Computed values

C8H13I2NO (P21) by r²SCAN+rVV10 shifted to the HSE06 gap → b-axis refractive index at 589 nm 1.67, refractive index at 589 nm in a direction 35° from the a axis 1.77, n(589 nm) at 41° from c 2.01
hexagonal BiBa3N (#194), p-type transport by r²SCAN + SOC (remark: The undoped crystal's own electrons and holes change the coefficient by 10 μV/K or more up to 10¹⁸ per cm³ at 900 K, and the second set's often at heavier doping and lower temperature too. Those values hang on the gap, and on giving electrons and holes the same relaxation time. r2SCAN usually makes a gap too narrow. HSE06 gives these bands a gap of 0.99 eV) → highest power factor normalised by the relaxation time at 300 K 3.6 ×10¹⁰ W/(m K² s), highest power factor normalised by the relaxation time at 600 K 10 ×10¹⁰ W/(m K² s), highest power factor normalised by the relaxation time at 900 K 20 ×10¹⁰ W/(m K² s)